crystal & space group & system & theory & remark & energy of substitution [eV] \\
\hline
Na2AgTlF6 & R3 & Pb_Tl, substituted fraction x = 1/4 & WC & doubtful: it includes the strain energy of another functional's geometry & -0.81 \\
Hf3FePt12 & P4/mmm & Zr substituting for Hf (site 1 of 2), 1 in 6 & MACE-MPA-0 (machine-learned potential) & - & 0.35 \\
BaFe2Al9 & P6/mmm & Mn_Fe, substituted fraction x = 1/4 & MACE-MPA-0 (machine-learned potential) & - & 0.49 \\
HfTa3V4C8 & Pm & Mo_V (site 2 of 4), substituted fraction x = 1/8 & PBEsol & - & 0.97 \\